Within r2SCAN-L, ZrMoN2 (P312) is found to have a unit cell volume of 134.3 Å³ and a number of formula units Z of 3. MgZn2HgSeTe3 (Pm) was studied in DFT-r2SCAN, where its cell volume V equals 237.1 Å³, its number of formula units Z equals 1 and its volume per atom equals 29.64 Å³. Ti2PtPdSi4 (Pm) was studied in WC, where its unit cell volume (8 atoms) equals 122.3 Å³. RbNaFe2O4 (P2_1) was studied in DFT-PBE, where its cell volume V equals 257.4 Å³ and its number of formula units Z equals 2. Within DFT-r2SCAN, SnGe4Si (P3m1) is found to have a unit cell volume of 145.5 Å³, a number of formula units Z of 1 and a volume per atom of 24.24 Å³. Within DFT-r2SCAN, Pd8Al2Sb (C2/m) is found to have a conventional cell volume (Z = 2) of 337.7 Å³. Ca4NSbTe (Cmcm) was studied in DFT-r2SCAN, where its conventional cell volume (28 atoms) equals 730.0 Å³. Within r2SCAN+D4, Au2TeS (Cm) is found to have a volume of the conventional unit cell of 197.7 Å³ and a number of atoms in the cell of 8. Within DFT (LDA), MgZr3 (P6_3/mmc) is found to have a unit cell volume of 167.0 Å³ and a number of atoms in the cell of 8. Within HSE06+D3(BJ), La2InSbTe6 (Cm) is found to have a conventional cell volume (20 atoms) of 687.1 Å³ and a volume per atom of 34.35 Å³. Zr4CO (P2/m) was studied in SevenNet-l3i5 (machine-learned potential), where its unit cell volume (6 atoms) equals 98.35 Å³. MnAl2 (P6/mmm) was studied in DFT-r2SCAN (remark: not the ground state), where its volume of the unit cell equals 45.32 Å³, its number of atoms in the cell equals 3 and its volume per atom equals 15.11 Å³. Within r2SCAN+rVV10, Th3O5S (P-3m1) is found to have a cell volume (Z = 2) of 303.3 Å³ and a volume per atom of 16.85 Å³. Within DFT-r2SCAN, BeSnPAs (I2_12_12_1) is found to have a cell volume (16 atoms) of 336.4 Å³ and a volume per atom of 21.03 Å³. Ca2PdAu (Immm) was studied in r2SCAN+D3(BJ), where its unit cell volume equals 175.6 Å³ and its number of atoms in the cell equals 8. TiWN (P4/nmm) was studied in rMS-RPBEl, where its volume of the conventional unit cell (Z = 2) equals 71.94 Å³. Within GFN1-xTB (tight binding), zinc-blende InN is found to have a volume of the conventional unit cell of 139.3 Å³ and a number of atoms in the cell of 8. diamond-cubic Ge (Fd-3m) was studied in PET-OMAD-S (machine-learned potential), where its unit cell volume equals 182.4 Å³, its number of atoms in the cell equals 8 and its volume per atom equals 22.81 Å³. MnPS3 (C2/m) was studied in rVV10 (remark: not the ground state), where its conventional cell volume (Z = 4) equals 417.2 Å³. SbSeI (Pnma) was studied in OFR2, where its cell volume equals 378.8 Å³ and its number of atoms in the cell equals 12. Within r2SCAN+rVV10, Ca3C18F2 (P3m1) is found to have a cell volume of 239.0 Å³, a number of atoms in the cell of 23 and a volume per atom of 10.39 Å³. LaFe3B (Imma) was studied in DFT-PBE, where its unit cell volume (Z = 4) equals 302.2 Å³. Within vdW-DF-cx, YAB (YAl3(BO3)4) (R32) is found to have a unit cell volume (hexagonal axes) of 543.6 Å³, a number of atoms in the cell of 60 and a volume per atom of 9.060 Å³. Within SCAN+rVV10, CsRbOsO4 (I-4) is found to have a volume of the conventional unit cell of 363.5 Å³, a number of atoms in the cell of 14 and a volume per atom of 25.96 Å³.